First-principles data

| Formula | Space group | System | Theory | Remark | Result |
|---|---|---|---|---|---|
| amorphous Si86Ca14 oxynitride with 59% N | - | - | r²SCAN+rVV10 | a learned potential made the glass | electronic dielectric constant 3.33; static dielectric constant 8.37 |
| orthorhombic Tl$_4$SeI$_2$ | Pbam | - | r²SCAN+rVV10 | - | field gradient Vzz (Se) -5.39 ×10²¹ V/m²; field gradient's asymmetry (Se) 0.40; field gradient Vzz (I) 11.4 ×10²¹ V/m²; field gradient's asymmetry (I) 0.13; quadrupole coupling size (I) 190 MHz; highest NQR line (I) 56.8 MHz |
| orthorhombic ordered InAs$_{0.75}$P$_{0.25}$ | Pmm2 | - | HSE06 with spin–orbit coupling | - | undoped Seebeck coefficient with scattering by density of states (600 K) -470 μV/K; undoped Seebeck coefficient with scattering by density of states (900 K) -299 μV/K |
| monoclinic titanium nitride Ti$_6$N$_5$ | C2/m | - | r2SCAN | - | elastic constant (C44) 162 GPa; elastic constant (C55) 177 GPa; elastic constant (C66) 156 GPa; elastic constant (C15) -13.4 GPa; elastic constant (C25) 12.7 GPa; elastic constant (C35) 1.9 GPa |
| tetragonal intermetallic YHf$_2$Ru$_3$ | P4/mmm | - | r2SCAN | - | resistivity times mean free path along worst axis 15.5 ×10⁻¹⁶ Ω m² |
| monoclinic C$_8$H$_8$K$_2$O$_8$Zn | C2/c | - | r²SCAN+rVV10 | - | electrons per atom (filled shells, C 2p) 2.5; band centre from the valence band top (filled shells, C 2p) -4.96 eV; electrons per atom (filled shells, O 2p) 4.8; band centre from the valence band top (filled shells, O 2p) -2.85 eV |
| Y2(CO3)3 | I213 | F on O's site, site 12b at 0.48 0 0.25 | r²SCAN with HSE06 band edges | further charges may be stable | transition level above valence band (+1/-1) 4.26 eV; transition level below conduction band (+1/-1) 3.47 eV |
| orthorhombic Sc$_2$Te$_3$ (scandium(III) telluride) | Fddd | (100) surface plane, film thickness 6.1 Å | r2SCAN | - | surface electron affinity 4.43 eV |